Fe3NiCo2 (space group C2/m) by PBEsol+SOC (remark: doubtful: the cell and its end members may not have kept one structure) → enthalpy of mixing ΔH_mix from the P4/mmm end members NiFe and CoFe 51.81 meV atom⁻¹